Computed values

Calculations on BaSi2-type BaGe2 with r2SCAN yield an energy above the ground-state hull of 0.0 meV/atom, an E_coh per atom of 3.90 eV/atom and a crystal density of 5.10 g/cm3. Measurements on it find a density of 5.14 g/cm³ (orthorhombic BaSi2 type).